LaSiBO5 [P3121] by DFT (r2SCAN) => zz component of the B electric-field-gradient tensor in its principal axis system 0.52 ×10²¹ V/m², quadrupole asymmetry parameter for boron 0.68, modulus of the boron nuclear quadrupole coupling e²Qq/h 0.510 MHz, frequency of the uppermost B NQR line 0.274 MHz
C₄H₈CuN₄O₈ [C2/c, no. 15] by r2SCAN+rVV10 => zz component of the Cu electric-field-gradient tensor in its principal axis system -15.3 ×10²¹ V/m², quadrupole asymmetry parameter for copper 0.23, modulus of the copper nuclear quadrupole coupling e²Qq/h 81.3 MHz, frequency of the uppermost Cu NQR line 41.0 MHz
CoB [Pnma, no. 62] by DFT (r2SCAN) => zz component of the Co electric-field-gradient tensor in its principal axis system -2.20 ×10²¹ V/m², quadrupole asymmetry parameter for cobalt 0.73, modulus of the cobalt nuclear quadrupole coupling e²Qq/h 22.4 MHz, frequency of the uppermost Co NQR line 4.52 MHz, zz component of the B electric-field-gradient tensor in its principal axis system 0.14 ×10²¹ V/m², quadrupole asymmetry parameter for boron 0.95
Y₂ScMgO [P4/mmm, no. 123] by DFT (r2SCAN) => zz component of the Mg electric-field-gradient tensor in its principal axis system -0.19 ×10²¹ V/m², quadrupole asymmetry parameter for magnesium 0.00, modulus of the magnesium nuclear quadrupole coupling e²Qq/h 0.915 MHz, frequency of the uppermost Mg NQR line 0.274 MHz, zz component of the O electric-field-gradient tensor in its principal axis system -0.53 ×10²¹ V/m², quadrupole asymmetry parameter for oxygen 0.00